Computed values

According to r²SCAN + SOC, electrons in TiSn₇O₁₆ (Immm, orthorhombic) has a peak thermoelectric power factor per relaxation time at room temperature for a thermopower magnitude of 100 μV/K or more of 2.1 ×10¹⁰ W/(m K² s) and a peak thermoelectric power factor per relaxation time at 600 K for a thermopower magnitude of 100 μV/K or more of 6.7 ×10¹⁰ W/(m K² s).

According to r²SCAN+rVV10, Tl2ReOCl5 (I4mm) has an effective mass of holes in the a–b plane of 2.6 m_0 and an effective hole mass along the crystallographic c axis of 3.8 m_0.

At the HSE06 level, substitutional Al on the Hf site in Hf₃ZrO₈ (I4̄2m, tetragonal) (site 2a at 0 0 0) shows an E(+1/-1) - E_VBM of 1.56 eV and an E_CBM - E(+1/-1) of 4.62 eV.

At the r²SCAN level, MgPt2 (C2/m) shows an electric field gradient Vzz at Mg of 0.52 ×10²¹ V/m², a (Vxx − Vyy)/Vzz at the Mg site of 0.92, a magnitude of CQ(Mg) of 2.48 MHz and a frequency of the uppermost Mg NQR line of 0.665 MHz.

At the TM level, the (101) surface plane of SrGaAlS₄ (P4/nbm, tetragonal) (9.2 Å film) (remark: doubtful: it includes the strain energy of another functional's geometry) shows a γ_surf of 0.79 J m⁻².

At the r²SCAN+U level, MgNi2AsO6 (P1) shows a spacing between the uppermost valence band and the next one of like spin of 0.28 eV.

According to r²SCAN, ZnRh₂Se₄ (Fd3̄m, cubic) has a phonon contribution to the Helmholtz free energy (T = 50 K) of 33 meV per atom, a phonon contribution to the Helmholtz free energy (T = 100 K) of 30 meV per atom, a phonon contribution to the Helmholtz free energy (T = 200 K) of 13 meV per atom, a phonon contribution to the Helmholtz free energy (T = 298 K) of -15 meV per atom, a phonon contribution to the Helmholtz free energy (T = 600 K) of -142 meV per atom and a phonon contribution to the Helmholtz free energy (T = 1000 K) of -370 meV per atom.

According to r²SCAN, YMg₂Au₂Zn₂ (R3̄m, rhombohedral) has a G of 29.6 GPa, an E of 78.9 GPa, a Poisson's coefficient ν of 0.33, a mass density of 8.03 g cm⁻³, a bulk modulus (K) of 73.0 GPa and a universal elastic anisotropy index of 0.37.

According to r²SCAN, Ca₂RhPt₃Sb₄ (P4̄m2, tetragonal) has an average QTAIM charge of Ca of 1.48 e, an average QTAIM charge of Rh of -0.64 e, an average QTAIM charge of Pt of -1.16 e and an average QTAIM charge of Sb of 0.29 e.

At the r²SCAN+U+rVV10 level, KTi2Cl6 (C2/m) shows a magnetization of 0.14 T.

According to r²SCAN+rVV10 with HSE06 band edges, P4/nmm ThOTe(001) on P4/nmm ThOS(001) has a valence band discontinuity ΔEv (positive if higher in ThOTe) of 1.21 eV and a conduction band discontinuity ΔEc (positive if higher in ThOTe) of -0.10 eV.

According to r²SCAN+rVV10, NaHf₈BeTe₄ (I4̄, tetragonal) has a magnetization M of 0.00 Bohr magnetons per atom.

According to PBEsol, Pd5Zn (Cmmm) has a bulk elastic modulus of 192 GPa.

According to HSE06, Eu₅O₄(SeO₃)₂Cl₃ (C2/m, monoclinic) has a computed E_gap of 2.23 eV.

According to MACE-MPA-0 (machine-learned potential), HfScIr₂ (P4₂/mmc, tetragonal) (remark: doubtful: the cell is unstable against strain in DFT) has a bulk elastic modulus of 166 GPa.

According to r²SCAN, Fe₅SiB₂ (I4/mcm, tetragonal) has an average linear thermal expansion coefficient at room temperature of 7.9 ×10⁻⁶ K⁻¹, an average linear CTE (300–1000 K) of 9.0 ×10⁻⁶ K⁻¹, a direction-averaged linear thermal expansivity at room temperature from a full quasi-harmonic calculation of 8.2 ×10⁻⁶ K⁻¹, an electronic thermal expansion coefficient αel of -0.2 ×10⁻⁶ K⁻¹, a mean Gruneisen coefficient γ(300 K) of 1.38 and a rate of pressure rise with temperature at constant volume at room temperature of 4.7 MPa/K.

According to r²SCAN+rVV10, Pd₂VTe₆ (C2/m, monoclinic) has a formation enthalpy of -0.35 eV atom⁻¹.

According to B3LYP, Li₂ZnAl₂(CN₂)₅ (C222, orthorhombic) has a static dielectric constant κ of 5.7.

According to r²SCAN, Mg₄ZnIn₅ (P4/mmm, tetragonal) has a Zn 3d orbital occupancy per atom of 10, a barycentre of the filled part of the Zn 3d band referenced to the Fermi energy of -7.66 eV, an In 5s orbital occupancy per atom of 1.4, a barycentre of the filled part of the In 5s band referenced to the Fermi energy of -5.42 eV, an In 5p orbital occupancy per atom of 2.7 and a barycentre of the filled part of the In 5p band referenced to the Fermi energy of -3.18 eV.

According to r²SCAN, SrAg₆Sn₆ (Immm, orthorhombic) has an ε2 at 0.5 eV excluding the intraband (Drude) term of 110, an ε2 at 0.75 eV excluding the intraband (Drude) term of 69, an ε2 at 1 eV excluding the intraband (Drude) term of 41, an ε2 at 1.25 eV excluding the intraband (Drude) term of 36, an ε2 at 1.5 eV excluding the intraband (Drude) term of 33 and an ε2 at 2 eV excluding the intraband (Drude) term of 26.

According to r²SCAN, AlHfTaO₆ (P4₂nm, tetragonal) has an orientationally averaged effective hole mass (harmonic average) of 1.893 m_0.

When HgSe (F-43m) at ambient pressure is measured, the band gap is 0.0 eV (zero-gap material). According to GW (G0W0@PBE), cinnabar-type HgSe (P3₂21, trigonal) (at 0.5 GPa) has a computed E_gap of 1.29 eV.

According to r²SCAN+U, Ca2CrF8 (P-1) has a Curie–Weiss θ of 7.4 K.

At the r²SCAN level, CdCr₂Se₃S (Imm2, orthorhombic) shows a Bader volume averaged over Cd sites of 21.2 Å³, a Bader volume averaged over Cr sites of 10.7 Å³, a Bader volume averaged over Se sites of 28.1 Å³ and a Bader volume averaged over S sites of 25.2 Å³.